We ran HSE06+D3 on orthorhombic HfSe₃ (Cmcm) ((010) in-plane biaxial strain of +1%) and found that its distance from hafnium to the furthest atom in its first coordination sphere is 2.875 Å and its strain along the (010) plane normal is -0.455 %.